Simulation summary

Compound	Symmetry	Functional	Result
KBiTi2O6	Pmm2	HSE06	volume of the unit cell 134.5 Å³; number of atoms in the cell 10; volume per atom 13.45 Å³
CaAl2Ge2	P-3m1, #164	LAK	unit cell volume (5 atoms) 110.1 Å³; volume per atom 22.02 Å³
L21 Ni2TiGa	-	r²SCAN	unit cell volume 198.4 Å³; number of formula units Z 4; volume per atom 12.40 Å³
InB7N8	Imm2, #44	PBE+D3(BJ)	conventional cell volume (Z = 2) 323.5 Å³
Sr2Bi2O5	Pnma, #62	r2SCAN0	unit cell volume (36 atoms) 673.9 Å³
ScCo2Si	Fm-3m	r²SCAN	cell volume V (16 atoms) 199.8 Å³
SrPd3Te	I4mm, #107	r²SCAN	volume of the conventional unit cell (Z = 2) 217.5 Å³
In6Al2N5As3	Cm, #8	r²SCAN	volume of the unit cell (32 atoms) 575.2 Å³; volume per atom 17.98 Å³
Li4Cl2IBr	I-4, #82	r²SCAN	unit cell volume 386.3 Å³; number of atoms in the cell 16
Ca2GeO4	Pbam, #55	vdW-DF3-opt1	cell volume V 164.9 Å³; number of formula units Z 2
LiNiAs2O7	P21	PBE+U	cell volume (22 atoms) 286.7 Å³; volume per atom 13.03 Å³
TiMoN2	P-3m1, #164	GGA-PBEsol	conventional cell volume 38.34 Å³; number of atoms in the cell 4; volume per atom 9.585 Å³